DFT results

Crystal, Symmetry, Theory, Result
strontium lanthanum aluminate, #107, r2SCAN, unit-cell volume 177.4 Å³; number of atoms in the cell 14
Pt2GeSi, #31, PET-OMat-S (machine-learned potential), unit-cell volume 128.5 Å³; number of formula units Z 2
La3GeN, #127, r2SCAN, unit-cell volume (10 atoms) 253.6 Å³; volume per atom 25.36 Å³
Hf3NbN4, #47, r²SCAN+rVV10, unit-cell volume (Z = 1) 90.59 Å³
Hf2NbN3, #71, PET-MAD-S 1.6 (machine-learned potential), unit-cell volume (Z = 2) 136.6 Å³; volume per atom 11.39 Å³
Ag3InP2O8, #12, HSE06, unit-cell volume (Z = 2) 358.6 Å³
BaPb2F6, I4/mmm, r2SCAN, unit-cell volume (18 atoms) 325.8 Å³; volume per atom 18.10 Å³
RbSr2TlI6, #146, PBEsol, unit-cell volume (hexagonal axes) 1410 Å³; number of formula units Z 3; volume per atom 47.00 Å³
Au3Ni, #194, PBEsol, unit-cell volume 123.3 Å³; number of formula units Z 2
Zn2SnSe4, #121, ωB97X, unit-cell volume 368.0 Å³; number of atoms in the cell 14; volume per atom 26.29 Å³
Sb2IrAlO6, #25, rev-vdW-DF2, unit-cell volume (Z = 1) 120.7 Å³; volume per atom 12.07 Å³
4H-germanium, -, Tersoff (force field), unit-cell volume 181.0 Å³; number of atoms in the cell 8
Li2Be2PBi, #99, HSEsol, unit-cell volume 94.03 Å³; number of atoms in the cell 6
ZrIrCoAl, F-43m, LDA, unit-cell volume 231.1 Å³; number of formula units Z 4
Gd(NO3)(OH)2, #4, B3LYP, unit-cell volume (Z = 2) 192.2 Å³; volume per atom 10.68 Å³
WAl3B8, #65, r2SCAN, unit-cell volume (24 atoms) 204.7 Å³
CoSn2, I4/mcm, MACE-MPA-0 (machine-learned potential), unit-cell volume (Z = 4) 222.8 Å³
MoRu2Ni, #187, r2SCAN, unit-cell volume 53.71 Å³; number of formula units Z 1
InPbSb, P3m1, r2SCAN, unit-cell volume (Z = 1) 93.28 Å³; volume per atom 31.09 Å³
Ca2ScSbO6, #225, PET-MAD-S 1.6 (machine-learned potential), unit-cell volume 507.1 Å³; number of formula units Z 4
CaFe6Ge6, P6/mmm, r2SCAN, unit-cell volume 185.4 Å³; number of atoms in the cell 13
Cd2HgS2Se, Cm, Stillinger-Weber (force field), unit-cell volume 310.3 Å³; number of atoms in the cell 12
WMoGeSi3, #38, r2SCAN, unit-cell volume 165.5 Å³; number of formula units Z 2
WSi2C3, #119, PET-OMAD-S (machine-learned potential), unit-cell volume 133.7 Å³; number of atoms in the cell 12
Ge3Hf3N8, P-6, PBEsol, unit-cell volume 204.2 Å³; number of formula units Z 1
NaCa2LaS4, #139, HSEsol, unit-cell volume 375.4 Å³; number of formula units Z 2
K2YO6I, #225, PBEsol, unit-cell volume 554.1 Å³; number of formula units Z 4
Ni2In-type MnNiGe, -, r2SCAN, unit-cell volume 78.42 Å³; number of formula units Z 2
TaNb4, #139, r2SCAN, unit-cell volume 180.2 Å³; number of formula units Z 2
RbKCd2Cl4Br2, I4/mmm, PET-MAD-S 1.6 (machine-learned potential), unit-cell volume 595.2 Å³; number of formula units Z 2
La2CoPt3Si4, #115, r2SCAN, unit-cell volume 178.7 Å³; number of formula units Z 1
Pd3Cu, #194, EAM (force field), unit-cell volume 113.5 Å³; number of atoms in the cell 8